Calculated properties

compound  space group  system  theory  remark  result
Mg6PtGa2  P-62m  -  BEEF-vdW  doubtful  density of states within about 0.2 eV of the Fermi level 0.341 states/eV per atom
bulk 2H-MoS2  -  Al(i) diffusion, q = +1  HSE  this method missed its lab check  migration barrier (within the (0 0 1) plane) 1.33 eV
TaSn  Pmm2  -  r²SCAN  -  net magnetic moment 0.00 μB/atom
NaCaBN2  I-4m2  -  N12  -  lowest optical phonon at the zone centre (negative if imaginary) 130.8 cm⁻¹; mean electronic relative permittivity 2.977; long-wavelength refractive index (mean over directions) 1.726; birefringence (extraordinary less ordinary index) 0.174
YSF(0001) [P6_3/mmc]/Ba2PbO4(112) [I4/mmm] heterostructure  -  -  r2SCAN+rVV10 with HSE06 band edges  -  valence offset (film less substrate) 1.21 eV; conduction offset (film less substrate) 2.34 eV
Ba3Sb4  No. 43  (101) slab, Sb-terminated, with Sb and 2 Ba beneath, from the bulk band edges  r2SCAN+rVV10  -  surface electron affinity 3.16 eV
ZrCu2P2  No. 164  -  r²SCAN  -  bulk modulus 138 GPa
ZrTi2InN  No. 123  -  r²SCAN  -  net magnetic moment 0.00 μB/atom
Cu3Ga2(SeO3)6  No. 14  point defect V(Cu)^×, site 4e at 0.12 0.12 0.37, Cu-rich  r²SCAN  -  unrelaxed formation energy 4.28 eV
Ca3Ge4  No. 176  point defect V(Ca), site 2a at 0 0 0.25, in the growth that favours it most  r2SCAN with HSE06 band edges  -  formation energy with Fermi level at valence band top (charge 0) 2.20 eV; formation energy with Fermi level at valence band top (charge -1) 2.22 eV; formation energy with Fermi level at valence band top (charge -2) 2.28 eV
Y3ScS6  No. 148  at 600 K  r²SCAN  -  cubic forces at classical thermal displacements percent of harmonic 25; four phonon percent of heat carrying phonons scattering 9; tunnelling percent of conductivity 15
Sr2Pt2Bi  No. 15  -  r2SCAN+rVV10  -  plasma frequency 2.55 eV; rms Fermi velocity 3.62 ×10⁵ m/s; resistivity times mean free path 29.2 ×10⁻¹⁶ Ω m²; lowest plasma frequency 2.04 eV; highest plasma frequency 3.32 eV; resistivity times mean free path along best axis 19.0 ×10⁻¹⁶ Ω m²